Cu2HgSiTe3Se (space group Cm, no. 8), temperature: 300, mass of: Hg, mass: 65.0 by Boltzmann equation in the hybrid HSE06, with Hg's mass set to 65 -> coherence fraction κC/κL at 300 K (HSE06 phonon BTE, one element's mass changed) 4.32 %, proportion of heat-carrying phonon scattering due to 4-phonon interactions at 300 K (Peierls-Boltzmann equation, HSE06 hybrid functional, one element assigned a different mass) 17.3 %, phonon mean free path at 50% cumulative lattice thermal conductivity at 300 K (BTE, HSE06, one element's mass changed) 95.1 nm, HSE06 phonon BTE thermal conductivity in the a direction at 300 K with a modified mass for one atomic species 2.45 W m-1 K-1, lattice thermal conductivity along the b axis at 300 K from the Boltzmann transport equation in HSE06 with the atomic mass of one element changed 2.90 W m-1 K-1, c-axis κL at 300 K (HSE06, phonon BTE, one element's mass modified) 2.34 W m-1 K-1
Mg3MoN4 (space group Pmn21, no. 31), temperature: 300, grain: 20, mass of: Mo, mass: 24.3 by Boltzmann equation in the hybrid HSE06, with Mo's mass set to 24.3 -> coherence fraction κC/κL at 300 K (HSE06 phonon BTE, one element's mass changed) 0.85 %, proportion of heat-carrying phonon scattering due to 4-phonon interactions at 300 K (Peierls-Boltzmann equation, HSE06 hybrid functional, one element assigned a different mass) 2.8 %, phonon mean free path at 50% cumulative lattice thermal conductivity at 300 K (BTE, HSE06, one element's mass changed) 131.5 nm, HSE06 phonon BTE thermal conductivity in the a direction at 300 K with a modified mass for one atomic species 40.07 W m-1 K-1, lattice thermal conductivity along the b axis at 300 K from the Boltzmann transport equation in HSE06 with the atomic mass of one element changed 35.97 W m-1 K-1, c-axis κL at 300 K (HSE06, phonon BTE, one element's mass modified) 41.65 W m-1 K-1